Computed values

Task: estimate the r2SCAN+U result for SnMn15O4F24 (No. 8) (remark: the magnetic order is undecided).
Answer: net moment per formula unit 5.00 μB

Task: estimate the DFT (PBE) result for Li4Mn4PAs3 (Amm2) (remark: another spin order may be lower).
Answer: net moment per formula unit 6.39 μB

Task: estimate the DFT (PBE) result for ErScIr4Si4 (P4mm) (remark: 4f moments left out).
Answer: net moment per formula unit 0.00 μB

Task: estimate the DFT (r2SCAN) result for CuZnMo2O8 (P1).
Answer: net moment per formula unit 1.00 μB

Task: estimate the DFT (r2SCAN) result for Ni5SiP (No. 185).
Answer: net moment per formula unit 0.00 μB

Q: What does DFT (PBE) give for PtTe (R-3m)?
A: The net moment per formula unit is 0.00 μB.

Task: estimate the DFT (r2SCAN) result for In3AgZr5 (No. 193).
Answer: net moment per formula unit 0.00 μB

Task: estimate the hybrid DFT (HSE06) result for SmVO4 (I41/a) (remark: other calculations of this phase find no net moment).
Answer: net moment per formula unit 5.00 μB

Task: estimate the DFT (r2SCAN) result for Pd7Fe5 (No. 12).
Answer: net moment per formula unit 17.81 μB

Q: What does r2SCAN+U give for Co2Fe6VO20P3 (No. 5)?
A: The net moment per formula unit is 0.00 μB.

Q: What does DFT (PBEsol) give for RhCo11 (Pmm2) (remark: another spin order may be lower)?
A: The net moment per formula unit is 18.04 μB.

Q: What does DFT (r2SCAN) give for PdTaTi3 (No. 12)?
A: The net moment per formula unit is 0.00 μB.

Q: What does r2SCANh give for PtNa2H4 (No. 123)?
A: The net moment per formula unit is 0.00 μB.

Task: estimate the DFT (r2SCAN) result for RhCo3Fe4 (No. 166).
Answer: net moment per formula unit 18.85 μB

Q: What does r2SCAN+U give for PtCuO2 (No. 53)?
A: The net moment per formula unit is 0.00 μB.

Q: What does rev-vdW-DF2 give for HfAcPS2 (No. 62)?
A: The net moment per formula unit is 0.00 μB.

Q: What does DFT (PBEsol) give for PdCoFe2 (No. 123) (remark: another spin order may be lower)?
A: The net moment per formula unit is 7.37 μB.

Task: estimate the r2SCAN+D3 result for CuNBr (P-3m1).
Answer: net moment per formula unit 0.00 μB

Q: What does DFT (r2SCAN) give for AuCo3 (No. 59)?
A: The net moment per formula unit is 5.79 μB.

Task: estimate the DFT (r2SCAN) result for Ru5V2HfGe2 (No. 166).
Answer: net moment per formula unit 0.00 μB

Task: estimate the r2SCAN+U result for UInF6 (No. 225).
Answer: net moment per formula unit 0.00 μB

Q: What does HSE06+D3 give for Ga2TeSe2 (No. 109)?
A: The net moment per formula unit is 0.00 μB.

Task: estimate the DFT (r2SCAN) result for Si3C2 (No. 52).
Answer: net moment per formula unit 0.00 μB

Task: estimate the r2SCAN+U result for Cr3VP6O24 (No. 1).
Answer: net moment per formula unit 5.00 μB

Q: What does DFT (r2SCAN) give for Co3Se4 (No. 11)?
A: The net moment per formula unit is 0.00 μB.

Task: estimate the DFT (r2SCAN) result for Ti6Nb5Pd (Immm).
Answer: net moment per formula unit 0.00 μB

Task: estimate the DFT (r2SCAN) result for MnCa2N3 (No. 64).
Answer: net moment per formula unit 0.00 μB

Q: What does DFT (r2SCAN) give for MgCu2O2 (No. 141)?
A: The net moment per formula unit is 0.00 μB.

Q: What does DFT (r2SCAN) give for CuKO (No. 63)?
A: The net moment per formula unit is 0.00 μB.

Task: estimate the hybrid DFT (HSE06) result for Zn2BaO3 (No. 36).
Answer: net moment per formula unit 0.00 μB

Task: estimate the revPBE result for CoPd2Mn (Cm) (remark: another spin order may be lower).
Answer: net moment per formula unit 6.35 μB

Q: What does r2SCAN+U give for spinel Fe2MgO4?
A: The net moment per formula unit is 0.00 μB.